[r²SCAN] chalcopyrite AgGaSe2: volume of the unit cell (Z = 4) = 397.7 Å³
[r²SCAN] LiCuIn2Te4 in I-4: volume of the unit cell = 506.7 Å³, number of atoms in the cell = 16
[LDA] K2ICl in P4/mmm: volume of the unit cell (4 atoms) = 138.4 Å³, volume per atom = 34.60 Å³
[PET-OMat-S (machine-learned potential)] L1₂-ordered Pt3Ag: volume of the unit cell = 63.92 Å³, number of formula units Z = 1
[PBEsol] MgHgO2 in P6_3/mmc: volume of the unit cell = 106.3 Å³, number of formula units Z = 2, volume per atom = 13.29 Å³
[PBE] Pt3NiGe2Si2 in Pm: volume of the unit cell = 124.2 Å³, number of formula units Z = 1
[PBEsol] Mo3TlTe3 in P6_3/m: volume of the unit cell (14 atoms) = 350.7 Å³
[PET-OMat-S (machine-learned potential)] IrCo3Al4 in P4/mmm: volume of the unit cell = 97.36 Å³, number of atoms in the cell = 8
[PET-OMat-S (machine-learned potential)] Pd2Si in Fm-3m: volume of the unit cell = 187.8 Å³, number of atoms in the cell = 12, volume per atom = 15.65 Å³
[PBEsol] Hf2PdSi2 in Immm: volume of the unit cell = 162.3 Å³, number of formula units Z = 2, volume per atom = 16.23 Å³
[r²SCAN] CaCuSnF in P4/nmm: volume of the unit cell = 147.9 Å³, number of atoms in the cell = 8
[revPBE+D3] Li2ZrF6 in P-31m: volume of the unit cell (Z = 1) = 102.8 Å³, volume per atom = 11.42 Å³
[PBEsol] CoFe in Cmmm: volume of the unit cell = 43.51 Å³, number of formula units Z = 2
[r²SCAN] Lu2Sc2Si2C in I4/mmm: volume of the unit cell = 276.1 Å³, number of formula units Z = 2
[r2SCAN+rVV10] SnReS4 in Pmma: volume of the unit cell (Z = 2) = 243.2 Å³
[MACE-MPA-0 (machine-learned potential)] YCd2SbO6 in R3: volume of the unit cell (hexagonal axes, Z = 3) = 409.1 Å³
[SevenNet-l3i5+D3(BJ) (machine-learned potential)] YI3 in R-3: volume of the unit cell (hexagonal axes) = 973.2 Å³, number of atoms in the cell = 24
[PET-OMAD-S (machine-learned potential)] Zr2HgN2 in P4mm: volume of the unit cell = 94.94 Å³, number of formula units Z = 1, volume per atom = 18.99 Å³
[PBE] RbAu4In2 in I4/mcm: volume of the unit cell = 687.4 Å³, number of atoms in the cell = 28, volume per atom = 24.55 Å³
[r²SCAN] BaBr2·2H2O in P4/nmm: volume of the unit cell = 309.8 Å³, number of formula units Z = 2, volume per atom = 17.21 Å³
[SevenNet-l3i5 (machine-learned potential)] cubic perovskite CaSnO3 in Pm-3m: volume of the unit cell = 67.19 Å³, number of formula units Z = 1
[PET-OMat (a learned potential that was trained on PBE), at its own relaxed structure and not DFT's] Mg3Sb2 in P-3m1: volume of the unit cell (5 atoms) = 132.7 Å³
[r2SCAN+rVV10] GdSb in Fm-3m: volume of the unit cell (8 atoms) = 242.5 Å³
[PBEsol] K3RbNa4Se4 in P-43m: volume of the unit cell = 387.9 Å³, number of formula units Z = 1
[r²SCAN] InBi in P4/nmm (remark: doubtful: it relaxed to a cell whose proportions differ from the given one's by over 8%): volume of the unit cell = 126.7 Å³, number of formula units Z = 2
[r²SCAN] Mg4Sc4CoNi in Cmmm: volume of the unit cell = 405.2 Å³, number of atoms in the cell = 20
[PET-OMat-S (machine-learned potential)] CaY5Se6 in C2/m: volume of the unit cell = 582.0 Å³, number of formula units Z = 2
[PBE] SnCSi2O8 in C2: volume of the unit cell (Z = 2) = 305.7 Å³
[HSE06] Na4UO5 in I4/m: volume of the unit cell = 264.6 Å³, number of formula units Z = 2
[r²SCAN] YV5Co3 in Pmmm: volume of the unit cell = 1021 Å³, number of formula units Z = 8
[PET-OMat-S (machine-learned potential)] CoNiSi4 in R-3m: volume of the unit cell (hexagonal axes) = 233.2 Å³, number of formula units Z = 3, volume per atom = 12.95 Å³
[PBEsol] Ti3Si in Cmcm: volume of the unit cell (Z = 4) = 240.6 Å³